Computed values

Os<sub>2</sub>AlSi (P2<sub>1</sub>) was studied in r²SCAN, where its density ρ equals 13.30 g/cm^3, its formation energy ΔE<sub>cp</sub> relative to the most competing phases equals 78 meV/atom, its cohesive energy E<sub>c</sub> equals 6.50 eV/atom and its DOS at the Fermi level equals 0.55 per eV per atom.